First-principles data

## Sr<sub>6</sub>Ca<sub>2</sub>MnFe<sub>7</sub>O<sub>24</sub> (space group Cmm2, orthorhombic)
r2SCAN+U results
mean Bader effective charge Q<sub>B</sub> of Sr: 1.63 e
mean Bader effective charge Q<sub>B</sub> of Ca: 1.65 e
mean Bader effective charge Q<sub>B</sub> of Mn: 1.97 e
mean Bader effective charge Q<sub>B</sub> of Fe: 1.97 e
mean Bader effective charge Q<sub>B</sub> of O: -1.20 e

## Sn<sub>0.09375</sub>Si<sub>0.90625</sub>/Ge<sub>0.5</sub>Si<sub>0.5</sub> heterostructure (substrate: Si<sub>0.25</sub>Ge<sub>0.75</sub>(001))
HSE06+SOC results
theoretical band gap E<sub>g</sub> of Ge0.5Si0.5: 0.826 eV

## Sr<sub>2</sub>PtAu<sub>3</sub>Ge<sub>4</sub> (space group P-4m2, tetragonal)
r2SCAN meta-GGA results
orbital-resolved DOS at E<sub>F</sub> for Sr 4d (eV⁻¹ per Sr atom): 0.41
orbital-resolved DOS at E<sub>F</sub> for Pt 5d (eV⁻¹ per Pt atom): 0.45
orbital-resolved DOS at E<sub>F</sub> for Au 5d (eV⁻¹ per Au atom): 0.14
orbital-resolved DOS at E<sub>F</sub> for Ge 4s (eV⁻¹ per Ge atom): 0.081
orbital-resolved DOS at E<sub>F</sub> for Ge 4p (eV⁻¹ per Ge atom): 0.51

## In<sub>6</sub>WO<sub>12</sub> (space group R-3, rhombohedral), under uniaxial strain of -2.4% in the [0001] direction
r2SCAN meta-GGA results
ε(0): 36.8

## Si<sub>2</sub>HI (space group P2<sub>1</sub>, monoclinic)
r2SCAN+rVV10 results
electron band mass: 0.33 mₑ

## Na<sub>6</sub>(PO<sub>4</sub>)<sub>2</sub>·H<sub>2</sub>O (space group C2/c, monoclinic)
r2SCAN meta-GGA results
mean Bader effective charge Q<sub>B</sub> of Na: 0.89 e
mean Bader effective charge Q<sub>B</sub> of H: 0.63 e
mean Bader effective charge Q<sub>B</sub> of P: 3.84 e
mean Bader effective charge Q<sub>B</sub> of O: -1.59 e

## Ag<sub>5</sub>Au<sub>6</sub>Al (space group Cmmm, orthorhombic)
r2SCAN meta-GGA results
unscreened Drude ħω_p: 7.64 eV
minimum unscreened plasma energy over polarizations: 7.42 eV
plasmonic quality factor −ε<sub>1</sub>/ε<sub>2</sub> at 633 nm: 3.5
solar absorptance of an opaque sample: 18 %
light transmittance τ<sub>v</sub> of a 10 nm layer: 50 %
spectral width of the hyperbolic regime: 0.00 eV

## Cu<sub>2</sub>CrS<sub>4</sub> (space group I-42m, tetragonal)
HSE06+SOC results
intrinsic Seebeck coefficient at 600 K: 538 uV/K
intrinsic Seebeck coefficient at 900 K: 428 uV/K

## Fm-3m ThN(110) on Im-3m W(110)
r2SCAN+rVV10 results
interface separation energy: 3.02 J m⁻²
shortest distance across the interface: 1.98 Å
work function difference (ThN minus W): -1.92 eV

## RbSrScCl<sub>6</sub> (space group P-31c, trigonal)
HSE06 hybrid DFT results
theoretical electronic band gap: 5.89 eV

## Ba3Ga2N4 (space group Pnna), at 600 K
r2SCAN meta-GGA results
median group velocity of heat-carrying phonons along the direction of highest thermal conductivity: 2.0 km/s
median relaxation time of heat-carrying phonons along the highest-κ direction: 0.94 ps

## LuLiSSe (space group R-3m, rhombohedral)
GGA-PBEsol results
ΔH<sub>f</sub>: -1.66 eV/atom